DFT results

When CdI2-type GeI2 (space group P-3m1) is calculated with a thermal average over PBEsol's bands (fitted to HSE06's, with spin-orbit coupling), the conductivity effective mass of holes from the HSE06 band structure is 1.009 mₑ.